compound & symmetry & functional & remark & result \\
\hline
MgGeSb2 & I-42d & N12 & - & unit cell volume (16 atoms) 494.5 Å³ \\
ZnS2 & Pa-3, cubic & rVV10 & - & unit cell volume 219.8 Å³; number of atoms in the cell 12 \\
In4SnC2Te & P-6m2 & GGA-PBEsol & - & unit cell volume 156.5 Å³; number of atoms in the cell 8; volume per atom 19.57 Å³ \\
Sc4PtNi2Sn & R-3m & r²SCAN+rVV10 & - & unit cell volume (hexagonal axes) 424.6 Å³; number of formula units Z 3 \\
Al4PAs3 & Pmm2, orthorhombic & GGA-PBEsol & - & unit cell volume 178.2 Å³; number of atoms in the cell 8; volume per atom 22.28 Å³ \\
Hf2Ti3Si4 & P4_12_12, tetragonal & r2SCAN meta-GGA & - & unit cell volume 572.0 Å³; number of atoms in the cell 36; volume per atom 15.89 Å³ \\
CaCu(PO4)(OH) & P212121 & r2SCAN meta-GGA & - & unit cell volume 373.0 Å³; number of atoms in the cell 36 \\
Sn2PtS6 & P-31m, trigonal & rev-vdW-DF2 & - & unit cell volume (9 atoms) 199.5 Å³ \\
PbGeS2O8 & R-3m, rhombohedral & r2SCAN meta-GGA & - & unit cell volume (hexagonal axes) 445.2 Å³; number of formula units Z 3 \\
Hf2CdN & Cmcm & GGA-PBEsol & - & unit cell volume (16 atoms) 256.2 Å³ \\
SnSiGe2 & R3m, rhombohedral & PET-OMat-S (machine-learned potential) & - & unit cell volume (hexagonal axes) 309.8 Å³; number of formula units Z 3 \\
Si7C3 & Imm2, orthorhombic & Tersoff (force field) & doubtful: it relaxed to a cell whose proportions differ from the given one's by over 8% & unit cell volume 274.9 Å³; number of formula units Z 2 \\
PbCdH4 & P4/mmm, tetragonal & DFT-LDA & - & unit cell volume (Z = 1) 70.61 Å³; volume per atom 11.77 Å³ \\
Fe7SiO12 & Fdd2, orthorhombic & r²SCAN+U & - & unit cell volume (Z = 16) 3366 Å³ \\
Cs2HgMnF6 & Fm-3m, cubic & r²SCAN+U & - & unit cell volume (Z = 4) 704.0 Å³; volume per atom 17.60 Å³ \\
Rh & Fm-3m, cubic & r²SCAN+rVV10 & - & unit cell volume 54.63 Å³; number of atoms in the cell 4; volume per atom 13.66 Å³ \\
Cu2HgSnTe4 & I-42m & r2SCAN meta-GGA & - & unit cell volume 484.3 Å³; number of formula units Z 2 \\
AgCd2GaSe4 & I-42m, tetragonal & HSE06 hybrid DFT & - & unit cell volume 432.8 Å³; number of atoms in the cell 16; volume per atom 27.05 Å³ \\
HfSnO & P3m1, trigonal & rVV10 & - & unit cell volume (Z = 1) 63.89 Å³; volume per atom 21.30 Å³ \\
Pb6SiO8 & P6_3mc, hexagonal & GGA-PBEsol & - & unit cell volume (30 atoms) 589.7 Å³ \\
WMo2 & P-3m1 & optB88-vdW & - & unit cell volume (Z = 1) 48.06 Å³ \\
Ti2MoZn & Fm-3m, cubic & GGA-PBEsol & - & unit cell volume (Z = 4) 241.8 Å³; volume per atom 15.11 Å³ \\
Cs3TaS4 & I-43m, cubic & HSE06 hybrid DFT & - & unit cell volume 614.2 Å³; number of formula units Z 2 \\
SrCaGa4 & Imm2, orthorhombic & r2SCAN meta-GGA & - & unit cell volume 266.8 Å³; number of atoms in the cell 12 \\
LiLaGeP2 & Pmmm, orthorhombic & GGA-PBE & - & unit cell volume 98.23 Å³; number of atoms in the cell 5 \\
Ba2HfS2Se2 & I4/mmm, tetragonal & PET-OMat-S (machine-learned potential) & - & unit cell volume 409.7 Å³; number of formula units Z 2 \\
BeHfTe & P4/nmm & r2SCAN meta-GGA & - & unit cell volume 135.0 Å³; number of atoms in the cell 6 \\
zincblende CdS & F-43m, cubic & WC & - & unit cell volume 197.1 Å³; number of formula units Z 4 \\
bcc Rb & - & optB88-vdW & - & unit cell volume (2 atoms) 142.2 Å³ \\
V4CN3 & P3m1, trigonal & optB88-vdW & - & unit cell volume (8 atoms) 88.09 Å³ \\
SnGe2 & Pnnm, orthorhombic & HSE06 hybrid DFT & - & unit cell volume (Z = 2) 140.0 Å³ \\
GeSiCSn & Cm, monoclinic & DFT-LDA & - & unit cell volume 280.1 Å³; number of formula units Z 4 \\